Sr2Pd3ZnGe4 in P-4m2, #115
functional: MS1
cell volume V: 196.6 Å³
number of formula units Z: 1

WMoN2 in Amm2, #38
functional: PBEsol
cell volume V (32 atoms): 322.0 Å³
volume per atom: 10.06 Å³

V2N in I41/amd
functional: PBEsol
cell volume V: 125.0 Å³
number of atoms in the cell: 12

LiH2N in P-42_1m, #113
functional: PBE+D3
cell volume V (8 atoms): 55.72 Å³

CsHSO4 in P1
functional: r²SCAN
cell volume V: 114.1 Å³
number of formula units Z: 1
volume per atom: 16.30 Å³

KLiZn2As2 in P-6m2
functional: r²SCAN
cell volume V: 138.1 Å³
number of formula units Z: 1

NiAu2AgIn2 in R3m, #160
functional: r²SCAN
cell volume V (hexagonal axes, 18 atoms): 368.2 Å³

AgAu4Sb in P-6m2, #187
functional: BLYP
cell volume V (Z = 1): 126.3 Å³
volume per atom: 21.05 Å³

MgHg3S2Te2 in R3m
functional: PBEsol
cell volume V (hexagonal axes, 24 atoms): 706.1 Å³
volume per atom: 29.42 Å³

Al2InGaTeSe3 in Cm
functional: PBE+D3(BJ)
cell volume V: 433.6 Å³
number of atoms in the cell: 16

CoSnSb in Pmn21
functional: r²SCAN
cell volume V: 120.7 Å³
number of formula units Z: 2

Li3PdGa2Al3 in P-62m, #189
functional: PET-MAD-S 1.6 (machine-learned potential)
cell volume V: 139.1 Å³
number of formula units Z: 1